HfZrO4 [Pmmn, no. 59]; MACE-MPA-0+D3(BJ) (machine-learned potential); cell volume V (12 atoms) 135.6 Å³
Hf2Ta2CN3 [P4mm, no. 99]; BLYP; cell volume V (Z = 1) 94.32 Å³
Hf2Zr3N5 [I4/mmm, no. 139]; PBEsol; cell volume V (20 atoms) 232.4 Å³; volume per atom 11.62 Å³
Ga2AlSb3 [P3m1, no. 156]; PBEsol; cell volume V 344.7 Å³; number of formula units Z 2; volume per atom 28.72 Å³